Computed values

formula  symmetry  method  result
C20H24BrNO3  P1  r2SCAN+rVV10  occupation n_2p per C atom 2.8; occupied C 2p band center relative to the valence band maximum -4.55 eV; occupation n_1s per H atom 0.7; occupied H 1s band center relative to the valence band maximum -4.74 eV; occupation n_2p per O atom 4.5; occupied O 2p band center relative to the valence band maximum -3.73 eV
triclinic C$_9$H$_{15}$NO$_7$S  P1  r2SCAN+rVV10  occupation n_2p per C atom 2.6; occupied C 2p band center relative to the valence band maximum -5.12 eV; occupation n_1s per H atom 0.6; occupied H 1s band center relative to the valence band maximum -5.18 eV; occupation n_2p per O atom 4.6; occupied O 2p band center relative to the valence band maximum -3.80 eV
rhombohedral intermetallic CaRh$_2$PdGa$_4$  R$\bar{3}$m  r2SCAN meta-GGA  occupation n_4d per Rh atom 8.4; normalized first moment of the occupied Rh 4d projected density of states about E$_F$ -2.69 eV; occupation n_4d per Pd atom 9.2; normalized first moment of the occupied Pd 4d projected density of states about E$_F$ -4.10 eV; occupation n_4s per Ga atom 1.2; normalized first moment of the occupied Ga 4s projected density of states about E$_F$ -6.81 eV
L21 Au$_2$MnIn  -  r2SCAN meta-GGA  occupation n_5p per In atom 2.8; normalized first moment of the occupied In 5p projected density of states about E$_F$ -3.93 eV
monoclinic HoWO$_4$Cl  C2/m  r2SCAN meta-GGA  occupation n_5d per Ho atom 1.2; occupied Ho 5d band center relative to the valence band maximum -3.31 eV; occupation n_5d per W atom 3.1; occupied W 5d band center relative to the valence band maximum -4.58 eV; occupation n_2p per O atom 4.8; occupied O 2p band center relative to the valence band maximum -3.04 eV
monoclinic sodium barium cerium bromide (Na$_2$BaCeBr$_8$)  P2/m  r2SCAN+rVV10  occupation n_5p per Ba atom 6.0; occupied Ba 5p band center relative to the valence band maximum -11.70 eV; occupation n_5d per Ce atom 2.0; occupation n_4f per Ce atom 1.0; occupied Ce 4f band center relative to the valence band maximum -1.71 eV; occupation n_4p per Br atom 5.5
orthorhombic rubidium copper cadmium fluoride (Rb$_2$CuCdF$_6$)  Cmmm  r2SCAN+U  occupation n_2p per F atom 5.8; occupied F 2p band center relative to the valence band maximum -3.00 eV
Eu8(CN)(CN2)3I9  P3m1  r2SCAN+rVV10  occupation n_2p per N atom 3.8; occupied N 2p band center relative to the valence band maximum -6.02 eV; occupation n_5p per I atom 5.3; occupied I 5p band center relative to the valence band maximum -4.16 eV
C24H20O4PRe  I-4  r2SCAN+rVV10  occupation n_5d per Re atom 3.9; occupied Re 5d band center relative to the valence band maximum -3.88 eV; occupation n_1s per H atom 0.7; occupied H 1s band center relative to the valence band maximum -4.86 eV; occupation n_2p per C atom 2.9; occupied C 2p band center relative to the valence band maximum -3.78 eV
tetragonal intermetallic Sr$_2$Pd$_4$AlSn$_3$  P$\bar{4}$m2  r2SCAN meta-GGA  occupation n_5p per Sn atom 3.0; normalized first moment of the occupied Sn 5p projected density of states about E$_F$ -2.71 eV
monoclinic intermetallic La$_6$Ni$_3$Ag  P2$_1$/m  r2SCAN meta-GGA  occupation n_4d per Ag atom 9.7; normalized first moment of the occupied Ag 4d projected density of states about E$_F$ -5.29 eV
orthorhombic intermetallic V$_6$Mo$_5$Ni  Immm  r2SCAN meta-GGA  occupation n_3d per V atom 3.9; normalized first moment of the occupied V 3d projected density of states about E$_F$ -1.89 eV; occupation n_4d per Mo atom 5.4; normalized first moment of the occupied Mo 4d projected density of states about E$_F$ -2.36 eV; occupation n_3d per Ni atom 8.7; normalized first moment of the occupied Ni 3d projected density of states about E$_F$ -2.43 eV
Sc3Ni2Ga7  Cmmm  r2SCAN meta-GGA  occupation n_4p per Ga atom 2.3; normalized first moment of the occupied Ga 4p projected density of states about E$_F$ -3.30 eV
tetragonal ruthenium zinc germanide (RuZnGe$_4$)  I4/mcm  r2SCAN meta-GGA  occupation n_4p per Ge atom 2.7; normalized first moment of the occupied Ge 4p projected density of states about E$_F$ -4.45 eV
tetragonal strontium iron gold phosphide (SrFeAuP)  P4/nmm  r2SCAN meta-GGA  occupation n_3d per Fe atom 6.8; normalized first moment of the occupied Fe 3d projected density of states about E$_F$ -2.95 eV; occupation n_5d per Au atom 9.8; normalized first moment of the occupied Au 5d projected density of states about E$_F$ -4.61 eV; occupation n_3p per P atom 4.3; normalized first moment of the occupied P 3p projected density of states about E$_F$ -4.02 eV
orthorhombic copper cobalt iridium sulfide (CuCoIrS$_4$)  Imma  r2SCAN meta-GGA  occupation n_3p per S atom 4.5; normalized first moment of the occupied S 3p projected density of states about E$_F$ -4.18 eV
monoclinic intermetallic Ni$_3$Sn$_4$  C2/m  r2SCAN meta-GGA  occupation n_3d per Ni atom 8.9; normalized first moment of the occupied Ni 3d projected density of states about E$_F$ -2.04 eV; occupation n_5s per Sn atom 1.5; normalized first moment of the occupied Sn 5s projected density of states about E$_F$ -7.53 eV; occupation n_5p per Sn atom 2.7; normalized first moment of the occupied Sn 5p projected density of states about E$_F$ -3.66 eV
LaY2AlO  P4/mmm  r2SCAN meta-GGA  occupation n_3p per Al atom 2.3; normalized first moment of the occupied Al 3p projected density of states about E$_F$ -1.76 eV; occupation n_2p per O atom 4.8; normalized first moment of the occupied O 2p projected density of states about E$_F$ -6.19 eV
monoclinic barium platinum arsenide (Ba$_3$Pt$_2$As$_4$)  C2/m  r2SCAN+rVV10  occupation n_4p per As atom 4.0; normalized first moment of the occupied As 4p projected density of states about E$_F$ -3.16 eV
tetragonal intermetallic SrPt$_2$ZnIn  I$\bar{4}$m2  r2SCAN meta-GGA  occupation n_5d per Pt atom 9.3; normalized first moment of the occupied Pt 5d projected density of states about E$_F$ -3.15 eV; occupation n_3d per Zn atom 10; normalized first moment of the occupied Zn 3d projected density of states about E$_F$ -7.31 eV; occupation n_5s per In atom 1.4; normalized first moment of the occupied In 5s projected density of states about E$_F$ -5.96 eV
tetragonal intermetallic Y$_2$RuZn  P4/mmm  r2SCAN meta-GGA  occupation n_4d per Y atom 2.2; normalized first moment of the occupied Y 4d projected density of states about E$_F$ -1.85 eV; occupation n_4d per Ru atom 7.5; normalized first moment of the occupied Ru 4d projected density of states about E$_F$ -1.77 eV; occupation n_3d per Zn atom 9.9; normalized first moment of the occupied Zn 3d projected density of states about E$_F$ -7.22 eV
monoclinic Ca$_4$AsTe$_2$Cl  P2/m  r2SCAN+rVV10  occupation n_4s per As atom 1.8; occupied As 4s band center relative to the valence band maximum -9.22 eV; occupation n_4p per As atom 5.0; occupied As 4p band center relative to the valence band maximum -1.00 eV; occupation n_5s per Te atom 1.8; occupied Te 5s band center relative to the valence band maximum -10.70 eV
C10H16BrN3  Cc  r2SCAN+rVV10  occupation n_2p per C atom 2.9; occupied C 2p band center relative to the valence band maximum -4.29 eV; occupation n_1s per H atom 0.7; occupied H 1s band center relative to the valence band maximum -5.54 eV; occupation n_2p per N atom 4.0; occupied N 2p band center relative to the valence band maximum -5.31 eV
monoclinic C$_{12}$H$_8$Ag$_2$N$_8$O$_6$  C2/c  r2SCAN+rVV10  occupation n_4d per Ag atom 9.8; occupied Ag 4d band center relative to the valence band maximum -2.14 eV; occupation n_2p per C atom 2.4; occupied C 2p band center relative to the valence band maximum -6.13 eV; occupation n_2p per O atom 4.5; occupied O 2p band center relative to the valence band maximum -3.95 eV
monoclinic C$_{13}$H$_8$CuF$_3$N$_2$Se  C2/m  r2SCAN+rVV10  occupation n_2p per N atom 3.3; occupied N 2p band center relative to the valence band maximum -5.89 eV; occupation n_1s per H atom 0.6; occupied H 1s band center relative to the valence band maximum -7.32 eV; occupation n_3d per Cu atom 9.7; occupied Cu 3d band center relative to the valence band maximum -1.55 eV
CsGaHP3O10  P2/c  r2SCAN meta-GGA  occupation n_1s per H atom 0.4; occupied H 1s band center relative to the valence band maximum -7.74 eV; occupation n_3p per P atom 1.1; occupied P 3p band center relative to the valence band maximum -5.44 eV; occupation n_2p per O atom 5.0; occupied O 2p band center relative to the valence band maximum -2.79 eV
cubic silver copper nickel oxide (AgCu$_3$Ni$_4$O$_{12}$)  Im$\bar{3}$  r2SCAN+U  occupation n_2p per O atom 4.9; normalized first moment of the occupied O 2p projected density of states about E$_F$ -3.51 eV
tetragonal intermetallic U$_2$Co$_2$Sn  P4/mbm  r2SCAN meta-GGA  occupation n_6d per U atom 3.1; normalized first moment of the occupied U 6d projected density of states about E$_F$ -2.79 eV; occupation n_5f per U atom 2.9; normalized first moment of the occupied U 5f projected density of states about E$_F$ -0.98 eV; occupation n_3d per Co atom 7.8; normalized first moment of the occupied Co 3d projected density of states about E$_F$ -2.21 eV
orthorhombic Y$_3$Si$_5$ON$_9$  Pbcm  r2SCAN meta-GGA  occupation n_2p per N atom 4.5; occupied N 2p band center relative to the valence band maximum -3.11 eV
orthorhombic potassium sodium phosphide (KNaP$_3$)  Fmmm  r2SCAN meta-GGA  occupation n_3p per K atom 6.0; occupied K 3p band center relative to the valence band maximum -14.86 eV; occupation n_3p per P atom 3.8; occupied P 3p band center relative to the valence band maximum -3.58 eV
tetragonal intermetallic Zr$_4$Co$_3$Ga$_{16}$  P4/mmm  r2SCAN meta-GGA  occupation n_4p per Ga atom 2.1; normalized first moment of the occupied Ga 4p projected density of states about E$_F$ -4.35 eV
Sr3Cu2In3  C2/m  r2SCAN meta-GGA  occupation n_3d per Cu atom 9.8; normalized first moment of the occupied Cu 3d projected density of states about E$_F$ -3.10 eV; occupation n_5s per In atom 1.6; normalized first moment of the occupied In 5s projected density of states about E$_F$ -5.28 eV; occupation n_5p per In atom 2.8; normalized first moment of the occupied In 5p projected density of states about E$_F$ -1.59 eV